Computed values

Formula & Space group & System & Functional & Remark & Result \\
\hline
orthorhombic Ca2Ga(CN2)2N & No. 31 & - & r2SCAN & - & volume 13 A^3/atom \\
triclinic AgZn3InS5 & No. 1 & V_S, Wyckoff site 1a, (x, y, z) = (0.39, 0.02, 0.99), atomic chemical potentials minimizing the defect formation energy & r²SCAN with HSE06 band edges & further charges may be stable & formation energy at the VBM for charge state +2 0.27 eV; formation energy at the VBM for charge state +1 1.27 eV; formation energy at the VBM for charge state 0 1.86 eV \\